Simulation summary

When orthorhombic VCuAl [Imma] is calculated with r2SCAN, the unit cell volume (12 atoms) is 157.8 Å³. When YNi3B [Imma] is calculated with r2SCAN, the unit cell volume (20 atoms) is 269.6 Å³. When LaAc3O3(O2)3 [R3c] is calculated with HSE06, the unit-cell volume (hexagonal axes) is 1197 Å³ and the number of atoms in the cell is 78. When trigonal KNaPH [P3m1] is calculated with MACE-MPA-0 (machine-learned potential), the unit cell volume is 91.65 Å³ and the number of atoms in the cell is 4.